Simulation summary

NbZr2Mo3N6 in P3m1 / MACE-MPA-0 (machine-learned potential) / unit cell volume: 136.7 Å³ / number of atoms in the cell: 12 / volume per atom: 11.39 Å³
InAu₇O₄ in C2/m / MACE-MPA-0 (machine-learned potential) / unit cell volume: 454.0 Å³ / number of formula units Z: 2
Zr₂NS in P4/mmm / MS2 / unit cell volume: 59.43 Å³ / number of atoms in the cell: 4
Al2TiO5 in C2/c / r²SCAN / unit cell volume: 292.5 Å³ / number of formula units Z: 4
hexagonal FeGe / GGA-PBE / unit cell volume: 86.28 Å³ / number of atoms in the cell: 6 / volume per atom: 14.38 Å³
SrNbGe₃ in P6₃/mmc / r²SCAN / unit cell volume: 212.4 Å³ / number of atoms in the cell: 10
rutile-type WO₂ / GGA-PBEsol / unit cell volume: 65.62 Å³ / number of atoms in the cell: 6
W₂GaC in P6₃/mmc / MS-PBEl / unit cell volume (8 atoms): 105.6 Å³ / volume per atom: 13.21 Å³